First-principles data

Ge in the Si(001) surface at a strain of −4% and Bi chemical potential Δμ = −0.48 eV | r2SCAN meta-GGA | surface-clearing potential -0.837 eV | average surface stress f -1.74 N/m | distance to the nearest phase boundary 0.075 eV | energy of segregation -0.0891 eV